Calculated properties

tetragonal CaAg$_{2}$GeS$_{4}$ in I$\bar{4}$2m
functional: DFT-PBEsol
unit cell volume: 332.5 Å³
number of atoms in the cell: 16

tetragonal vanadium ruthenium silicide (VRu$_{3}$Si$_{2}$) in P4/mmm
functional: DFT-PBEsol
unit cell volume: 75.33 Å³
number of formula units Z: 1

monoclinic manganese phosphorus trisulfide in C2/m
functional: hybrid DFT (HSE06)
cell volume V (Z = 4): 469.8 Å³
volume per atom: 23.49 Å³

Gd3RuIr in P63/m
functional: PBE+U
conventional cell volume (10 atoms): 245.5 Å³
volume per atom: 24.55 Å³

monoclinic Bi$_{4}$Se$_{3}$S$_{2}$Te in Cm
functional: PBE+D3(BJ)
unit-cell volume: 564.2 Å³
number of formula units Z: 2
volume per atom: 28.21 Å³

monoclinic Fe-Pt-Pd compound Fe$_{4}$Pt$_{3}$Pd$_{2}$ in C2/m
functional: DFT (r2SCAN)
unit-cell volume (18 atoms): 252.8 Å³

orthorhombic Sr-Ag-Ga-Sn compound SrAg$_{2}$GaSn in Imm2
functional: optB88-vdW
volume of the conventional unit cell: 246.4 Å³
number of formula units Z: 2

In2CO in P-6m2
functional: DFT-PBEsol
cell volume: 61.36 Å³
number of atoms in the cell: 4
volume per atom: 15.34 Å³

YNiAl in P-62m
functional: rev-vdW-DF2
unit cell volume (Z = 3): 161.7 Å³

monoclinic CsKLaBiSe$_{4}$ in P2/m
functional: SevenNet-0 (machine-learned potential)
unit cell volume (8 atoms): 277.0 Å³

monoclinic ordered Mg$_{3}$In$_{0.5}$Ga$_{0.5}$ in C2/m
functional: DFT (r2SCAN)
unit cell volume: 341.1 Å³
number of atoms in the cell: 16
volume per atom: 21.32 Å³

cubic bismuth cobalt selenide (BiCoSe) in P2$_{1}$3
functional: DFT (r2SCAN)
cell volume V (12 atoms): 230.6 Å³

tetragonal strontium magnesium chromium oxide (Sr$_{4}$MgCr$_{3}$O$_{10}$) in I$\bar{4}$m2
functional: CHGNet 0.3.0 (machine-learned potential)
volume of the unit cell: 476.7 Å³
number of formula units Z: 2

rhombohedral bismuth ruthenium titanium oxide (Bi$_{2}$RuTiO$_{6}$) in R$\bar{3}$m
functional: DFT-PBEsol
volume of the conventional unit cell (hexagonal axes, 30 atoms): 372.1 Å³
volume per atom: 12.40 Å³

tetragonal Ru-Pt compound RuPt$_{2}$ in I4/mmm
functional: DFT-PBEsol
unit-cell volume: 86.72 Å³
number of formula units Z: 2
volume per atom: 14.45 Å³

NbV3C2 in Imma
functional: DFT (r2SCAN)
unit cell volume (24 atoms): 284.6 Å³
volume per atom: 11.86 Å³

Sr7CaCo3Fe5O24 in Cm
functional: r2SCAN+U
volume of the conventional unit cell (80 atoms): 905.6 Å³

orthorhombic lithium iron silicate in Amm2
functional: DFT-PBEsol
volume of the unit cell: 163.7 Å³
number of atoms in the cell: 16

CsIO3 in R3m
functional: SevenNet-0+D3(BJ) (machine-learned potential)
volume of the conventional unit cell (hexagonal axes, Z = 3): 308.7 Å³

tetragonal lanthanum cobalt germanide (LaCo$_{2}$Ge$_{2}$) in I4/mmm
functional: DFT-PBE
unit cell volume (10 atoms): 173.5 Å³
volume per atom: 17.35 Å³

trigonal silver selenide (Ag$_{4}$Se) in P$\bar{3}$m1
functional: r2SCAN+rVV10
cell volume V: 90.70 Å³
number of formula units Z: 1

spinel hafnium(IV) nitride
functional: DFT-PBE
unit cell volume (Z = 8): 750.9 Å³

hexagonal NiHI in P6$_{3}$/mmc
functional: DFT-PBE
cell volume: 108.4 Å³
number of formula units Z: 2

tetragonal Zr-Cr compound ZrCr$_{2}$ in I4$_{1}$/amd
functional: DFT (r2SCAN)
conventional cell volume: 201.0 Å³
number of atoms in the cell: 12

Zr2Ti3N5 in Immm
functional: DFT (r2SCAN)
cell volume: 212.2 Å³
number of formula units Z: 2

rhombohedral LiMgTeI in R3m
functional: PET-OMat-S+D3(BJ) (machine-learned potential)
conventional cell volume (hexagonal axes, Z = 3): 386.2 Å³
volume per atom: 32.19 Å³

monoclinic potassium calcium cadmium telluride (K$_{2}$CaCd$_{2}$Te$_{4}$) in C2/m
functional: r2SCAN+SOC
unit cell volume (Z = 2): 633.0 Å³

tetragonal iron aluminum oxide (Fe$_{2}$AlO$_{4}$) in P4$_{1}$22
functional: r2SCAN+U
volume of the unit cell: 288.1 Å³
number of atoms in the cell: 28

orthorhombic sodium gold arsenide (Na$_{2}$AuAs) in Cmcm
functional: DFT (r2SCAN)
unit cell volume: 358.9 Å³
number of formula units Z: 4

diamond-cubic germanium
functional: MACE-MPA-0 (machine-learned potential)
unit cell volume: 187.1 Å³
number of atoms in the cell: 8

tetragonal cadmium indium tin arsenide (CdIn$_{2}$SnAs$_{4}$) in I$\bar{4}$2m
functional: r2SCAN+rVV10
cell volume V (16 atoms): 448.8 Å³

trigonal potassium lead hafnium oxide (K$_{2}$PbHfO$_{4}$) in P$\bar{3}$m1
functional: DFT (r2SCAN)
unit cell volume (Z = 1): 149.2 Å³
volume per atom: 18.66 Å³